Computed values

Within SCAN+rVV10, Na₂CrF₄ in No. 14 is found to have a net magnetic moment of 4.00 μB per formula unit.